DFT results

* MnP-type PdSi in Pnma, -1.2% biaxial strain in the (100) plane: r2SCAN maximum distance from Si to its first-shell neighbors 2.755 Å, out-of-plane strain normal to (100) 1.203 %